DFT results

formula  symmetry  method  cell volume V [Å³]  number of formula units Z  volume per atom [Å³]
ScYO3  P6_3/mmc, hexagonal  DFT (PBEsol)  132.8  2  13.28